Computed values

crystal, space group, method, plasma frequency of the conduction electrons [eV]
Al5Li, "Cmcm, orthorhombic", "r²SCAN, from the optical spectrum", 7.66